DFT results

Formula  Symmetry  Case  Method  Remark  Result
K<sub>2</sub>LiSe<sub>4</sub>V  No. 70  -  HSE  -  theoretical bandgap 2.02 eV
GaMg<sub>3</sub>Zn<sub>3</sub>  No. 12  -  r²SCAN  -  N(E<sub>F</sub>) 0.29 per eV per atom
C<sub>2</sub>HfN<sub>3</sub>Zr<sub>4</sub>  No. 107  Ti<sub>Zr</sub> (site 3 of 4), substituted fraction x = 1/20  HSE  -  density of states within about 0.4 eV of the Fermi energy 0.216 states/eV per atom
AgFeLiNbO<sub>5</sub>  No. 5  -  r²SCAN  -  stabilisation energy of spiral magnetic order with respect to the lowest-energy collinear order 15.3 meV per magnetic atom; magnitude of the spin-spiral wave vector q 268 ° per nm; spin-spiral wavelength λ 13 Å; spin-spiral turn angle between the closest neighbors that turn, measured from collinear alignment 46 deg
Pt<sub>2</sub>S<sub>6</sub>Sn  No. 12  Sn<sub>S</sub>, Wyckoff 4i, x = 0.32, y = 0, z = 0.42, growth conditions giving the defect its lowest formation energy  r2SCAN+rVV10 with HSE06 band edges  further charges may be stable  formation energy at the VBM for charge state +1 1.43 eV; formation energy at the VBM for charge state 0 2.08 eV; formation energy at the VBM for charge state -1 3.23 eV
TiMn3Rh4  P4/mmm  -  r²SCAN  -  largest on-site spin moment (sphere-integrated) 3.93 μB
Au<sub>2</sub>PbS<sub>4</sub>  No. 88  -  r²SCAN  -  sulfur 3p band centre (filled states only, valence band top at zero) -2.86 eV
Br<sub>4</sub>KLiMn  No. 11  -  r2SCAN+U+rVV10  -  shortest Mn–Br distance 2.50 Å; shortest Li–Br distance 2.51 Å; shortest K–Br distance 3.25 Å
AlNb<sub>5</sub>Sb<sub>2</sub>  No. 140  -  r²SCAN  -  average Bader charge of Nb 0.52 e; average Bader charge of Al -0.28 e; average Bader charge of Sb -1.16 e
Sr2MgBiSb  Cmc21  -  r2SCAN and r2SCAN+rVV10  -  largest component of the Pockels tensor 1.38 pm/V; maximum n³r 35.9 pm/V; highest n³r normalized by the relative permittivity in the field direction 2.39 pm/V
Fr2MnTiS4  Fddd  -  r2SCAN+rVV10 shifted to the HSE06 gap  -  static refractive index n(0) 2.05; optical dielectric constant 4.21; index of refraction at 589 nm 2.15; long-wavelength Δn 0.196; 589 nm birefringence 0.239; direct-transition absorption onset at α = 1 × 10⁴ cm⁻¹ 2.82 eV
ZnGa<sub>2</sub>S<sub>4</sub> (zinc thiogallate)  No. 111  Co<sub>Zn</sub>  r2SCAN with HSE06 band edges  further charges may be stable  transition level ε(+1/0) measured from the VBM 0.60 eV; transition level ε(+1/0) measured down from the CBM 2.57 eV; transition level ε(0/-1) measured from the VBM 2.63 eV; transition level ε(0/-1) measured down from the CBM 0.55 eV
Na<sub>2</sub>ZnSiO<sub>4</sub> (sodium zinc orthosilicate)  No. 7  -  r²SCAN  -  b-axis hole effective mass 3.3 m_e; effective mass of holes at 13° to the bc-plane normal 4.3 m_e; hole band mass in a direction inclined at 13° to [001] 24 m_e
CoMn<sub>2</sub>O<sub>4</sub>S<sub>2</sub>  No. 8  -  HISS  doubtful: the k-mesh, or the interpolation on it, may be too coarse  total magnetic moment per atom 0.70 μB/atom
BaCaF<sub>7</sub>W  No. 14  -  r2SCAN+U  -  Ca NQCC (absolute value) 1.56 MHz; position of the highest-frequency peak in the calcium NQR spectrum 0.318 MHz; W-site V<sub>zz</sub> -7.19 ×10²¹ V/m²; W quadrupolar asymmetry parameter η<sub>Q</sub> 0.85
BiTi<sub>2</sub>  No. 139  (101)-oriented surface, top layer half a layer of Ti, then Bi  r²SCAN  -  perpendicular relaxation of the outermost titanium atoms away from the slab's central plane -0.84 Å
Ca<sub>3</sub>NbO<sub>4</sub>  No. 13  -  r²SCAN  -  density of states within about 0.4 eV of the Fermi energy 0.163 states/eV per atom
Bi<sub>3</sub>CaIn<sub>2</sub>  No. 15  -  r2SCAN+rVV10  -  centre of gravity of the occupied Bi 6p states with respect to the Fermi energy -2.60 eV
C15 YRh<sub>2</sub>(110) on orthorhombic LaGaO<sub>3</sub>(001)  -  -  r2SCAN+rVV10  -  closest atomic contact across the interface 2.17 Å; interface dipole potential step ΔV -0.36 eV
ordered ZnTe<sub>0.25</sub>S<sub>0.75</sub>  No. 215  -  HSE  -  theoretical bandgap 2.30 eV
Al<sub>9</sub>Fe<sub>2</sub>O<sub>24</sub>Si<sub>4</sub>  No. 12  -  r2SCAN+U  -  3d-projected electron count per Fe site in the occupied bands 5.9; iron 3d band centre (filled states only, valence band top at zero) -5.65 eV; 3p-projected electron count per Al site in the occupied bands 0.7; aluminum 3p band centre (filled states only, valence band top at zero) -6.35 eV; 3p-projected electron count per Si site in the occupied bands 0.9; silicon 3p band centre (filled states only, valence band top at zero) -6.99 eV
Ba<sub>3</sub>CaIrO<sub>6</sub>  No. 167  -  r²SCAN  -  total magnetic moment per atom 0.09 μB/atom
MAX-phase Zr<sub>2</sub>InN(0001) on orthorhombic Zn<sub>2</sub>SnO<sub>4</sub>(010) [spinel (110)]  -  -  r2SCAN+rVV10  -  closest atomic contact across the interface 1.98 Å; interface dipole potential step ΔV 0.47 eV
Fe<sub>6</sub>La<sub>12</sub>Sb  No. 204  -  r²SCAN  -  total magnetic moment per atom 0.00 μB/atom